formula & symmetry & functional & result \\
\hline
TaSnSb & #70 & r2SCAN meta-GGA & modulus of rigidity 79.1 GPa; Young's modulus of elasticity 194 GPa; Poisson's coefficient ν 0.23; calculated density 10.6 g/cm3; bulk modulus B 119 GPa; Ranganathan–Ostoja-Starzewski anisotropy index 0.03 \\
rocksalt SnAs & #225 & r2SCAN meta-GGA & modulus of rigidity 42.8 GPa; Young's modulus of elasticity 107 GPa \\
BaGa & #2 & r2SCAN meta-GGA & modulus of rigidity 14.2 GPa; Young's modulus of elasticity 35.8 GPa; Poisson's coefficient ν 0.27; calculated density 5.14 g/cm3; bulk modulus B 25.3 GPa; Ranganathan–Ostoja-Starzewski anisotropy index 1.4 \\
HfSnO$_{4}$ & #119 & r2SCAN meta-GGA & modulus of rigidity 48.8 GPa; Young's modulus of elasticity 134 GPa; Poisson's coefficient ν 0.38; calculated density 7.20 g/cm3; bulk modulus B 182 GPa; Ranganathan–Ostoja-Starzewski anisotropy index 1.6 \\
Sc$_{6}$SbS$_{4}$ & #63 & r2SCAN meta-GGA & modulus of rigidity 44 GPa \\
AgPd(IO$_{3}$)$_{3}$ & #2 & r2SCAN meta-GGA & modulus of rigidity 9.6 GPa; Young's modulus of elasticity 25.7 GPa; Poisson's coefficient ν 0.34; calculated density 5.56 g/cm3; bulk modulus B 25.1 GPa; Ranganathan–Ostoja-Starzewski anisotropy index 5.0 \\
Fe$_{2}$Co$_{3}$Ge & #164 & r2SCAN meta-GGA & modulus of rigidity 108 GPa; Young's modulus of elasticity 276 GPa; Poisson's coefficient ν 0.28; calculated density 8.61 g/cm3; bulk modulus B 206 GPa; Ranganathan–Ostoja-Starzewski anisotropy index 0.55 \\
AlWO$_{2}$Cl$_{4}$ & #12 & r2SCAN meta-GGA & modulus of rigidity 24 GPa; Young's modulus of elasticity 59 GPa \\